Calculated properties

When monoclinic Ni6Ga2In (C2/m) (constrained to the Ni6Ga2Al lattice) is calculated with HSEsol, the electronic density of states near the Fermi level (within about 0.2 eV) is 0.399 states/eV per atom.